OFR2 run on Co4Ta2Si3Ge (space group Amm2) finished: density of states N(E) averaged over approximately EF ± 0.2 eV = 0.482 states/eV per atom